Simulation summary

Crystal  Space group  Case  Functional  Remark  Result  experiment
orthorhombic MoO3(100)/trigonal SnS2(0001) junction  -  -  r2SCAN+rVV10 with HSE06 band edges  -  valence-band edge of MoO3 above that of SnS2 -2.12 eV; conduction-band edge of MoO3 above that of SnS2 -1.20 eV  -
LiHfCu4  F-43m  -  PET-OMAD-S (machine-learned potential)  -  softest optical mode frequency at q = 0 (negative if unstable) 104.8 cm⁻¹  -
Sc6Ru5Ge (scandium ruthenium germanide)  #71  -  r2SCAN meta-GGA  -  average Bader volume of Sc 10.1 Å^3; average Bader volume of Ru 23.1 Å^3; average Bader volume of Ge 23.1 Å^3  -
MgScMoO4 (magnesium scandium molybdenum oxide)  #74  at T = 600 K  r2SCAN+U  -  cubic-to-harmonic force ratio in percent at classical thermal displacements 23; four-phonon scattering as a percentage of all scattering of heat-carrying phonons 7; percentage contribution of tunneling to thermal conductivity 4  -
Rb2NaCeBr6  P21/c  -  HSE06 hybrid DFT  -  max. abs. magnetic moment per Ce atom (within atomic spheres) 0.99 Bohr magnetons  -
TlNaS2O7  #2  -  r2SCAN meta-GGA  -  calculated smallest valence-to-conduction band separation at the same k-point 5.54 eV; calculated band gap including spin-orbit coupling 5.16 eV  -
V2(SO4)3  R-3  -  r2SCAN+U  -  calculated density 2.94 g/cm^3; signed distance to the hull of all other phases (positive above) -73 meV per atom  -
monoclinic hafnia  -  F_i-Sr_Hf  r2SCAN meta-GGA  Sr_Hf–F_i(-1) can rearrange into a lower defect; the host may rearrange around Sr_Hf–F_i(-1); Sr_Hf–F_i can rearrange into a lower defect; the host may rearrange around Sr_Hf(0); F_i can rearrange into a lower defect  complex binding energy (Sr_Hf⁰ + F_i¹⁻ ⇌ (Sr_Hf-F_i)¹⁻, positive = bound) 2.37 eV  -
rock-salt lead(II) telluride  -  ε = +2.25% along [110], all other strain components zero  DSH  -  calculated E_g 0.93 eV  unstrained PbTe (cubic, Fm-3m): band gap = 0.31 eV (298 K)
YBaSe2F  #123  neutral V_Y, vs. pure elements, 30 atoms/cell  r2SCAN+D3(BJ)  -  E_f 9.79 eV  -
Mn2La2Ge2C  #12  -  r2SCAN meta-GGA  -  elastic constant C46 4.5 GPa  -
PbCd2ZnSe4 (lead cadmium zinc selenide)  #6  Pm ordering, 62% unlike pairs  DFT (PBEsol)  -  average volume per atom 27.7 Å3/atom  -
cubic LaN(100) grown on cubic TiNiSn(100)  -  -  r2SCAN+rVV10  -  ideal work of separation (W_sep) 1.51 J/m²; shortest interfacial contact distance 1.86 Å; interface dipole -1.46 eV  -
BeZnSn2As4 (beryllium zinc tin arsenide)  #82  negative charge carriers (e⁻)  HSE06 + spin-orbit coupling  -  peak τ-scaled power factor σS²/τ at 300 K under the constraint abs(S) ≥ 100 μV K⁻¹ 5.3 ×10¹⁰ W/(m K² s); peak τ-scaled power factor σS²/τ at 600 K under the constraint abs(S) ≥ 100 μV K⁻¹ 41 ×10¹⁰ W/(m K² s)  -
elpasolite-type N2H8NaInF6  -  -  r2SCAN + spin-orbit coupling  -  energy separation of the spin-split valence bands 0.00 meV; spin-splitting parameter α of the valence band 0.00 eV Å; CB spin splitting 0.00 meV; linear spin-splitting coefficient of the conduction band 0.00 eV Å  -
C17H17BrO5  #4  -  r2SCAN+rVV10  -  E above hull 213 meV per atom; cohesive energy 4.93 eV atom⁻¹; calculated density 1.69 g/cm^3  -
Ti8N5 (titanium nitride)  #115  -  phonons alone in r2SCAN, at 300 K  -  r2SCAN electron mean free path at 300 K, including any spin-orbit correction 4.2 nm; r2SCAN electron-phonon resistivity at 300 K, SOC-corrected where applicable 56.71 micro-ohm cm  -
SrAu4ZnIn  I-4m2  -  r2SCAN meta-GGA  -  L* 86; CIE 1976 a* coordinate -3; b* (CIELAB color) 4; CIELAB chroma 5  -
Ga5InAsP5  #156  -  PET-MAD-S 1.6 (machine-learned potential)  -  softest optical mode frequency at q = 0 (negative if unstable) 38.00 cm⁻¹  -
KAuThSe3 (potassium gold thorium selenide)  #63  -  r2SCAN+rVV10 shifted to the HSE06 gap  -  calculated E_onset − E_g 0.18 eV; direct absorption onset at α = 10 μm⁻¹ 3.20 eV; absorption coefficient at 589 nm from direct transitions 0.00 per μm; ideal PCE at 0.5 μm absorber thickness (direct transitions only) 10.9 %  -
ordered Hf0.875Ti0.125O2  #1  -  r2SCAN meta-GGA  -  E above hull 38 meV per atom; cohesive energy 7.65 eV atom⁻¹; calculated density 9.78 g/cm^3; SOC-corrected formation energy -3.700 eV atom⁻¹; SOC-corrected cohesive energy 7.54 eV atom⁻¹  -
WMo  Fd-3m  -  r2SCAN meta-GGA  -  modulus of elasticity in shear 145 GPa; Young modulus 375 GPa  -
Na2Cr3NbSe8  P2/m  -  r2SCAN meta-GGA  -  electron occupation of the 3d subshell per chromium atom 4.7; VBM-referenced center of mass of the occupied Cr 3d partial DOS -2.27 eV; electron occupation of the 4d subshell per niobium atom 3.8; electron occupation of the 4p subshell per selenium atom 4.6; VBM-referenced center of mass of the occupied Se 4p partial DOS -2.88 eV  -
ordered BeCd0.5Zn0.5Se2  #156  -  GAM  -  C13 26.97 GPa; C33 121.0 GPa; C44 22.37 GPa; isotropic Poisson ratio (VRH) 0.281; aggregate compressional wave velocity V_P 4.310 km/s; polycrystalline transverse sound velocity 2.379 km/s  -